{"formula": "AgBiF4", "sg": "I41/amd", "xc": "r2SCAN+rVV10", "bulk modulus [GPa]": 88}